According to r²SCAN with HSE06 band edges, the Ag_Mg defect in Ag1 Ga1 Mg2 S4 in I-42m (defect formation energy minimized over growth conditions) has a formation energy E_f of the defect with charge +2 for a Fermi level at the top of the valence band of 0.77 eV, a formation energy E_f of the defect with charge +1 for a Fermi level at the top of the valence band of 0.26 eV, a formation energy E_f of the defect with charge 0 for a Fermi level at the top of the valence band of 0.70 eV and a formation energy E_f of the defect with charge -1 for a Fermi level at the top of the valence band of 1.84 eV.